DFT results

LuCoC2 (Amm2) by vdW-DF2 => Co spin magnetic moment ms 0.00 μB